Calculated properties

Cd3Hg2Se5 [Imm2] / r²SCAN+rVV10 / volume 29 Å³ per atom